Calculated properties

[DFT (r2SCAN)] LiC6 (space group No. 191): DOS at EF = 0.16 per eV per atom
[hybrid DFT (HSE06)] SiSn (space group No. 164), uniaxial [11-20] strain of -1%: a = 4.237 Å, unit cell dimension c = 13.90 Å, ρ = 4.541 g/cc, mean nearest-neighbour (NN) spacing = 2.526 Å, minimum first-shell coordination distance d_min of Si = 2.340 Å, largest Si–ligand distance in the first coordination shell = 2.613 Å
[hybrid DFT (HSE06)] BaW6O18 (space group No. 183): calculated electronic band gap = 0.0 eV
[DFT (r2SCAN)] RhPtIn4(100) surface (space group No. 123), terminated by RhIn2 over PtIn2: work function Φ = 4.4 eV
[r2SCAN+rVV10] fcc Nd (space group Fm-3m): ρ = 6.87 g/cc, Fermi-level density of states = 1.318 per eV per atom; vs observed: Nd (hexagonal, P63/mmc): density = 7.01 g/cm³
[r2SCAN+rVV10] K2TiI4Cl2 (space group No. 12): 3p-projected electron count per K site in the occupied bands = 6.0, K 3p-band center vs. VBM (occupied states) = -13.19 eV, 3d-projected electron count per Ti site in the occupied bands = 2.5, Ti 3d-band center vs. VBM (occupied states) = -2.89 eV, 5p-projected electron count per I site in the occupied bands = 5.4, I 5p-band center vs. VBM (occupied states) = -1.60 eV
[DFT (PBEsol)] Ru4IrRh3Co6 (space group No. 6): mean bond length at the Rh site for 12-fold coordination = 2.609 Å, mean bond length at the Ir site for 12-fold coordination = 2.624 Å
[r2SCAN+U] Cr2P3TeO12 (space group Cc): energy above hull (E_hull) = 94 meV atom⁻¹, ρ = 3.76 g/cc, formation energy per atom including spin-orbit coupling = -2.171 eV atom⁻¹
[DFT (r2SCAN)] RbCuO2 (space group No. 63): DOS effective mass md* of the conduction band = 4.6 m_0, effective density of states in the conduction band at room temperature = 2.5e+20 per cm³, energy separation to the next conduction band = 0.00 eV, effective mass of holes = 3.0 m_0, density-of-states mass md* for holes = 8.5 m_0, valence band effective density of states Nv at room temperature = 6.2e+20 per cm³
[DFT (r2SCAN)] V2CuGa (space group No. 123): maximum spin moment within an atomic sphere = 1.42 μB, altermagnetic stabilisation energy, min E_other − min EAM = -45 meV per magnetic atom
[HSE06+SOC] Na3SnSi3O9F (space group No. 12), p-type conduction (remark: The holes are so heavy that they may hop rather than move in bands, which the calculation assumes): peak relaxation-time-normalized power factor at room temperature = 5.6 ×10¹⁰ W/(m K² s), peak relaxation-time-normalized power factor at 600 K = 6.4 ×10¹⁰ W/(m K² s), peak relaxation-time-normalized power factor at 900 K = 7.1 ×10¹⁰ W/(m K² s)
[DFT (r2SCAN)] MnRhSi(001) surface (space group No. 62), terminated by Mn over Si: mean of the two principal surface stresses (tension positive) = 0.3 N/m
[hybrid DFT (HSE06)] CdInGaGeN4 (space group No. 82), uniaxial [100] strain of -1%: calculated electronic band gap = 1.8 eV
[DFT (r2SCAN)] Ag3Al4 (space group No. 166) (remark: metallic, and in good metals electrons carry most of the heat): Pugh's ratio B/G = 2.53, speed of sound (longitudinal) = 4.96 km/s, S-wave velocity VS = 2.52 km/s, average speed of sound = 2.83 km/s, Debye temperature θD = 331 K, κph,min = 0.86 W/(m K)
[DFT (PBEsol)] SrPbSeO6 (space group No. 149): elastic stiffness constant C13 = 48.18 GPa, elastic stiffness constant C33 = 99.46 GPa, elastic stiffness constant C44 = 36.41 GPa, Poisson's ratio νH in the Hill approximation = 0.309, longitudinal acoustic velocity (polycrystalline average) = 4.869 km/s, polycrystalline transverse sound velocity = 2.558 km/s
[DFT (r2SCAN)] KPdZrF7 (space group No. 52): lattice vibrational free energy at 50 K = 46 meV atom⁻¹, lattice vibrational free energy at 100 K = 43 meV atom⁻¹, lattice vibrational free energy at 200 K = 28 meV atom⁻¹, lattice vibrational free energy at 298 K = 4 meV atom⁻¹, lattice vibrational free energy at 600 K = -110 meV atom⁻¹, lattice vibrational free energy at 1000 K = -318 meV atom⁻¹
[r2SCAN shifted to the HSE06 gap] AgAlF5 (space group No. 71): E_onset (direct absorption, α = 1/μm) = 2.77 eV, calculated absorption threshold measured from the band-gap energy = 0.11 eV, E_onset (direct absorption, α = 10/μm) = 3.42 eV, optical absorption coefficient for vertical transitions at a wavelength of 589 nm = 0.00 per μm, η_max of an ideal 0.5 μm thick solar cell (direct transitions only) = 5.7 %
[hybrid DFT (HSE06)] In3AlO6 (space group No. 148): calculated lowest direct bandgap = 3.54 eV, calculated E_gap with SO coupling = 3.40 eV
[DFT (r2SCAN)] ZrCuGe2 (space group No. 129): average linear thermal expansion coefficient at 100 K = 7.4 ×10⁻⁶ K⁻¹, average linear thermal expansion coefficient at 200 K = 10.4 ×10⁻⁶ K⁻¹, average linear thermal expansion coefficient at room temperature = 11.1 ×10⁻⁶ K⁻¹, average linear thermal expansion coefficient at 400 K = 11.4 ×10⁻⁶ K⁻¹, average linear thermal expansion coefficient at 500 K = 11.6 ×10⁻⁶ K⁻¹, average linear thermal expansion coefficient at 700 K = 11.7 ×10⁻⁶ K⁻¹
[DFT (PBEsol)] TiAuIn2 (space group P4/mmm), -2.4% uniaxial strain along [001]: electronic density of states near the Fermi level (within about 0.2 eV) = 0.523 states/eV per atom, average vF = 4.352 10⁵ m/s, strain energy Es = 3.461 meV atom⁻¹, axial stress under uniaxial loading (tensile positive) = -2.440 GPa
[DFT (r2SCAN)] Dy2PdGe6 (space group No. 64): shortest Ge–Ge distance = 2.45 Å, Pd–Ge nearest-neighbor distance = 2.45 Å, Dy–Ge nearest-neighbor distance = 2.96 Å
[DFT (r2SCAN)] Nb2Cu (space group Fmmm): equilibrium crystal shape (ECS) elongation = 1.04, Wulff shape flatness = 1.02, area-weighted mean surface energy from the Wulff construction = 2.16 J/m^2, formation energy of a 5 nm nanoparticle = 0.302 eV atom⁻¹, equilibrium morphology sphericity = 0.95
[r2SCAN+rVV10 with HSE06 band edges] PdSi(111) (Pnma) on Bi2GeO5(110) (Cmc21) (remark: this method failed a lab check: a barrier's change between two metals on one substrate): barrier height ΦBp = 2.99 eV
[DFT (r2SCAN)] Y8C3OSe4 (space group No. 166): real part of the dielectric function at 633 nm = 8.8, imaginary part of the relative permittivity at 633 nm = 5.0